Computed values

| formula | space group | functional | result |
|---|---|---|---|
| FeCdO2 | P4/mmm | GGA-PBEsol | cell volume V 45.85 Å³; number of formula units Z 1 |
| K4HF3 | P4/mmm | PBE+D3 | cell volume V 158.8 Å³; number of atoms in the cell 8; volume per atom 19.85 Å³ |
| Bi2PbPo4 | R-3m | r2SCAN+rVV10 | cell volume V (hexagonal axes) 766.1 Å³; number of atoms in the cell 21 |
| Ti3Nb3C4Si2 | P3m1 | AM05 | cell volume V (Z = 1) 147.2 Å³ |
| TlAsS2 | P-1 | r2SCAN meta-GGA | cell volume V 221.1 Å³; number of atoms in the cell 8 |
| Cd4SSe3 | Cm | Stillinger-Weber (force field) | cell volume V 431.2 Å³; number of formula units Z 2 |
| Zn4YCd | P6/mmm | GGA-PBEsol | cell volume V (6 atoms) 106.2 Å³ |
| Mn2FeGa2Al | Cmmm | r2SCAN meta-GGA | cell volume V 163.3 Å³; number of formula units Z 2 |
| TiSiAs | C2/m | r2SCAN+rVV10 | cell volume V (12 atoms) 192.1 Å³; volume per atom 16.01 Å³ |
| AgScKFrCl6 | F-43m | MS1 | cell volume V (40 atoms) 1170 Å³ |
| MoTaSnS6 | Cm | r2SCAN+rVV10 | cell volume V 362.6 Å³; number of atoms in the cell 18 |
| BaMgO2 | P4/mmm | r2SCAN meta-GGA | cell volume V (4 atoms) 66.70 Å³ |
| NiIr2Ba | R3m | r2SCAN+SOC | cell volume V (hexagonal axes) 270.8 Å³; number of formula units Z 3; volume per atom 22.57 Å³ |
| rock-salt scandium antimonide | - | GGA-PBE | cell volume V 204.0 Å³; number of formula units Z 4 |
| Sr2BiF2 | I4/mmm | r2SCAN meta-GGA | cell volume V 238.0 Å³; number of formula units Z 2 |
| Zn3Cd2MgO6 | R3 | SevenNet-l3i5 (machine-learned potential) | cell volume V (hexagonal axes, 36 atoms) 497.5 Å³ |
| YPt2Si2 | P4/nmm | PET-MAD-S 1.6 (machine-learned potential) | cell volume V 171.4 Å³; number of formula units Z 2 |
| GaPtW6 | Pm-3 | r2SCAN+SOC | cell volume V 124.1 Å³; number of formula units Z 1; volume per atom 15.52 Å³ |
| La3PtAu2As3 | P-6m2 | r2SCAN meta-GGA | cell volume V 211.8 Å³; number of atoms in the cell 9; volume per atom 23.53 Å³ |
| Hf2CdCaO6 | Imm2 | MACE-MPA-0 (machine-learned potential) | cell volume V 260.4 Å³; number of formula units Z 2; volume per atom 13.02 Å³ |
| Sr2PO3N | Pnma | r2SCAN+rVV10 | cell volume V 385.0 Å³; number of atoms in the cell 28 |
| rutile germanium dioxide | - | PBEsol+D3(BJ) | cell volume V (6 atoms) 56.30 Å³ |
| AgAuF6 | P312 | DFT-LDA | cell volume V 108.0 Å³; number of formula units Z 1; volume per atom 13.50 Å³ |
| SrAg4P2 | R-3m | HSE06 hybrid DFT | cell volume V (hexagonal axes, 21 atoms) 420.0 Å³ |